First-principles data

Cu₂HgSiTe₃S in Cm was studied in r²SCAN+rVV10 and r²SCAN, where its average electronic dielectric constant equals 12.22.